Computed values

PBEsol run on As2 Be1 Ce2 Te1 (P-6m2, no. 187) finished: conventional cell volume (Z = 1) = 184.5 Å³